| crystal | space group | method | ΔE<sub>hull</sub> [meV/atom] | cohesive energy of the solid [eV/atom] | DOS(E<sub>F</sub>) [per eV per atom] | unenhanced Sommerfeld coefficient γ [mJ/(mol K²)] | calculated density [g/cm^3] |
|---|---|---|---|---|---|---|---|
| τ-boride Co<sub>20</sub>Al<sub>3</sub>B<sub>6</sub> | - | r2SCAN | 34 | 5.11 | 0.86 | 58.6 | 7.82 |
| Ag<sub>2</sub>Ga<sub>3</sub>Al<sub>4</sub> | C2/m | r2SCAN | 83 | 3.12 | 0.33 | 6.93 | 5.91 |